Ca-Ni-Zn compound CaNi₂Zn₃ (P6/mmm) / r²SCAN / Tc using a Morel–Anderson pseudopotential μ* of 0.10 0.17 K / Tc using a Morel–Anderson pseudopotential μ* of 0.16 0.00 K
Sc₄TeSe₂ (Cmcm) / r²SCAN / lightness (L*) 76 / redness (a*) -2 / b* coordinate in CIELAB colour space 15 / CIE 1976 a,b chroma 15
SrB2ZrS3O3 (P1) / GGA-PBEsol / calculated bandgap 2.3 eV
LaF₂I (R3̄m) / HSE06+D3 / min. optical phonon freq. at Γ (imag. as negative) 38.01 1/cm
Ga₇AlSb₈ (gallium aluminum antimonide) (F4̄3m), antimony interstitial (Sbᵢ) / HSE / ε(+/0) − Ev 0.24 eV / Ec − ε(+/0) 0.69 eV / ε(0/-) − Ev 0.76 eV / Ec − ε(0/-) 0.17 eV
Y2PdCuAl4 (Amm2) / r²SCAN / elastic constant C44 58.5 GPa / elastic constant C55 61.3 GPa / elastic constant C66 102 GPa
Cd₂Sn₂AsP₃ (C2) / r2SCAN+rVV10 and r2SCAN / maximum longitudinal piezoelectric coefficient e33* 0.10 C/m2 / maximum d33 over all directions 1.2 pC/N / highest piezoelectric d constant for shear deformation 2.8 pC/N / unsigned hydrostatic piezo coefficient dh 0.2 pC/N / maximum longitudinal g coefficient 9.9 mV m/N / largest squared thickness coupling factor 0.1 %
NH₄Te₂ (I4̄2m) / r2SCAN+rVV10 / reflectivity for light of wavelength 450 nm 68 % / reflectivity for light of wavelength 550 nm 69 % / reflectivity for light of wavelength 633 nm 69 % / reflectivity for light of wavelength 650 nm 69 %
Ge₅Te₆ (R3̄m) / r2SCAN+rVV10 (remark: without LO-TO splitting) / ω_max(Γ) 199 1/cm
AsS (Fm3̄m) / DFT-LDA / calculated bandgap 0.0 eV; vs observed: AsS (realgar, P21/c): optical gap 2.4 eV (photoconductivity)
Mg₃In₂F₈ (magnesium indium fluoride) (C2/m) / r2SCAN+rVV10 / hydrostatic pressure coefficient of the energy gap -220 meV/GPa / calculated slope of Eg versus the natural logarithm of volume 3.84 eV / calculated slope of the minimum direct gap vs. ln(V/V0) 2.66 eV / bulk modulus of elasticity 17.5 GPa
Sr5YSe6 (C2/m) / r2SCAN+rVV10 / electronic DOS at the Fermi energy 0.22 per eV per atom
Sc-Pd compound ScPd (Pm3̄m) / isotropic Eliashberg theory in r2SCAN / r2SCAN superconducting transition temperature from isotropic Eliashberg theory including any spin-orbit correction 0.0 K
GeSiB5 (Cm), (201) surface / r2SCAN+rVV10 (remark: may be polar) / surface energy 2.4 J m-2
La₃Bi₅O₈I₈ (P4mm), substitutional lead on the bismuth site (Pb(Bi)) / r2SCAN+rVV10, against HSE06's band edges / EA − EV of the dopant 0.47 eV / deepest defect level measured from the nearest band edge 0.47 eV
NaReO₄ (sodium rhenium oxide) (I4₁/a), (101) facet, thickness t = 9.8 Å / AM05 / surface ionization potential 7.0 eV